| compound | space group | theory | result |
|---|---|---|---|
| RbLiAg2Cl4 | I222 | r²SCAN+rVV10 | d_NN(Li–Cl) 2.35 Å; d_NN(Ag–Cl) 2.47 Å; d_NN(Rb–Cl) 3.25 Å |
| Cd2Ti3O8 | C2/m | r2SCAN | d_NN(Ti–O) 1.89 Å; d_NN(Cd–O) 2.23 Å |
| Sr3H5Br | Cmcm | r2SCAN | d_NN(Sr–H) 2.39 Å; d_NN(Sr–Br) 3.23 Å |
| Mg3Ag4In2Ga2 | P-3m1 | r2SCAN | d_NN(Ag–Ga) 2.64 Å; d_NN(Ag–In) 2.79 Å; d_NN(Mg–Ag) 2.87 Å |
| Li4ScIn3Si8O24 | P2 | r2SCAN | d_NN(Si–O) 1.60 Å; d_NN(Li–O) 2.00 Å; d_NN(Sc–O) 2.01 Å; d_NN(In–O) 2.09 Å |
| Ca2TiNi3As4 | P-4m2 | r2SCAN | d_NN(Ni–As) 2.37 Å; d_NN(Ti–As) 2.52 Å; d_NN(Ca–As) 3.10 Å |
| La2Be2O5 (lanthanum beryllate) | C2/c | r2SCAN | d_NN(Be–O) 1.60 Å; d_NN(La–O) 2.42 Å |
| Ti2SnC (titanium tin carbide) | R-3m | r2SCAN | d_NN(Ti–C) 2.13 Å; d_NN(Ti–Sn) 2.99 Å |